sodium magnesium plutonium chloride NaMgPuCl6 (space group P-31c, #163) by r2SCAN+U => energy above hull 24 meV/atom, density 3.49 g/cm³
manganese titanium oxide Mn2Ti2O7 (space group C2/m, #12) by r2SCAN+U => energy above hull 123 meV/atom, density 3.87 g/cm³
rubidium potassium magnesium chloride Rb3KMg2Cl8 (space group P-3m1, #164) by r2SCAN+rVV10 => energy above hull 86 meV/atom, cohesive energy 3.47 eV/atom, density 2.34 g/cm³
potassium lithium plutonium oxide K2LiPu3O12 (space group R-3m, #166) by r²SCAN => energy above hull 77 meV/atom, cohesive energy 4.95 eV/atom, density 5.65 g/cm³, formation energy with spin-orbit coupling -2.424 eV/atom
C14H14ClN3O (space group P-1, #2) by r2SCAN+rVV10 => energy above hull 205 meV/atom, cohesive energy 4.95 eV/atom, density 1.39 g/cm³
C10H32CoN6O16S2 (space group P-1, #2) by r2SCAN+U+rVV10 => energy above hull 99 meV/atom, density 1.75 g/cm³
RbAcMnSe3 (space group P21/m) by r2SCAN+rVV10 => energy above hull 65 meV/atom, cohesive energy 4.37 eV/atom, density 4.89 g/cm³, formation energy with spin-orbit coupling -1.667 eV/atom
Na5IO4Cl2 (space group Amm2, #38) by r²SCAN => energy above hull 94 meV/atom, cohesive energy 3.23 eV/atom, density 2.70 g/cm³, formation energy with spin-orbit coupling -1.504 eV/atom
lead magnesium tantalum oxide Pb3MgTa2O9 (space group P-3m1, #164) by r²SCAN => energy above hull 37 meV/atom, cohesive energy 5.83 eV/atom, density 9.76 g/cm³, formation energy with spin-orbit coupling -2.315 eV/atom; vs experimental value: Pb3MgTa2O9 (cubic perovskite, Pm-3m): density = 9.65 g/cm³ (single crystal)
TlAsS2O8 (space group R-3, #148) by r²SCAN => energy above hull 45 meV/atom, cohesive energy 4.06 eV/atom, density 4.51 g/cm³, formation energy with spin-orbit coupling -1.248 eV/atom
rubidium potassium plutonium chloride RbKPuCl6 (space group Cc, #9) by r2SCAN+U => energy above hull 5 meV/atom, density 3.47 g/cm³
C24H16Cd2N14O6 (space group P-1, #2) by r2SCAN+rVV10 => energy above hull 384 meV/atom, cohesive energy 5.00 eV/atom, density 2.09 g/cm³
InGeWO6 (space group P42nm, #102) by r2SCAN+U => energy above hull 35 meV/atom, density 7.80 g/cm³
AgGeF5 (space group C2/c, #15) by r²SCAN => energy above hull 18 meV/atom, cohesive energy 3.82 eV/atom, density 4.61 g/cm³
sodium indium fluoride NaIn3F6 (space group Fm-3m, #225) by r²SCAN => energy above hull 56 meV/atom, cohesive energy 3.79 eV/atom, density 4.95 g/cm³
potassium sodium americium oxide K3NaAm2O6 (space group C2/c, #15) by r²SCAN => energy above hull 0.0 meV/atom, cohesive energy 4.47 eV/atom, density 6.17 g/cm³, formation energy with spin-orbit coupling -2.430 eV/atom
RbLaUS4 (space group Imma) by r2SCAN+rVV10 => energy above hull 123 meV/atom, cohesive energy 5.27 eV/atom, density 4.33 g/cm³, formation energy with spin-orbit coupling -1.935 eV/atom
cesium thallium silver chloride Cs2TlAg3Cl6 (space group P4/mmm, #123) by r2SCAN+rVV10 => energy above hull 83 meV/atom, cohesive energy 3.02 eV/atom, density 4.29 g/cm³, formation energy with spin-orbit coupling -1.228 eV/atom
LiPH2Se2 (space group C2/m, #12) by r2SCAN+rVV10 => energy above hull 8 meV/atom, cohesive energy 2.98 eV/atom, density 3.02 g/cm³
barium zinc selenide BaZnSe2 (space group Pmc21, #26) by r2SCAN+rVV10 => energy above hull 94 meV/atom, cohesive energy 3.86 eV/atom, density 5.20 g/cm³
aluminum vanadium sulfide Al2VS4 (space group C2/m, #12) by r²SCAN => energy above hull 20 meV/atom, cohesive energy 4.63 eV/atom, density 3.21 g/cm³
Li2PdO2 (space group Immm) by r²SCAN => energy above hull 0.0 meV/atom, cohesive energy 4.08 eV/atom, density 4.91 g/cm³; vs experimental value: density = 4.85 g/cm³ (Li2CuO2 type, single crystal, X-ray density, single-crystal X-ray diffraction)
potassium silver aluminum arsenide K2AgAlAs2 (space group Ibam, #72) by r2SCAN+rVV10 => energy above hull 6 meV/atom, cohesive energy 3.06 eV/atom, density 4.07 g/cm³
GaPSe2S2 (space group C2, #5) by r2SCAN+rVV10 => energy above hull 2 meV/atom, cohesive energy 3.45 eV/atom, density 3.73 g/cm³
barium holmium nickel oxide BaHo2NiO5 (space group Immm, #71) by r2SCAN+U (remark: 4f levels left out) => energy above hull 9 meV/atom, density 8.28 g/cm³, net moment without 4f moments 0.00 μB per formula unit
C12H12Br2N4O3 (space group P21, #4) by r2SCAN+rVV10 => energy above hull 264 meV/atom, cohesive energy 4.81 eV/atom, density 2.06 g/cm³
magnesium titanium oxide MgTi2O5 (space group Cmcm, #63) by r²SCAN => energy above hull 105 meV/atom, cohesive energy 6.33 eV/atom, density 3.17 g/cm³; vs experimental value: density = 3.66 g/cm³
C18H13AuFP (space group P-1, #2) by r2SCAN+rVV10 => energy above hull 217 meV/atom, cohesive energy 5.23 eV/atom, density 2.21 g/cm³, formation energy with spin-orbit coupling -0.011 eV/atom
Tl2CeSe3 (space group C2/m) by r2SCAN+rVV10 => energy above hull 13 meV/atom, cohesive energy 4.04 eV/atom, density 7.18 g/cm³, formation energy with spin-orbit coupling -1.134 eV/atom
CsGa(SO4)2 (space group P-3) by r²SCAN => energy above hull 0.0 meV/atom, cohesive energy 4.46 eV/atom, density 3.67 g/cm³
C18H28CoN6O12 (space group P-1, #2) by r2SCAN+rVV10 => energy above hull 138 meV/atom, cohesive energy 4.71 eV/atom, density 1.67 g/cm³
manganese oxide MnO2 (space group P63mc, #186) by r2SCAN+U+rVV10 => energy above hull 72 meV/atom, density 4.61 g/cm³; vs experimental value: MnO2 (pyrolusite, P42/mnm): density = 5.06 g/cm³ (from specific gravity)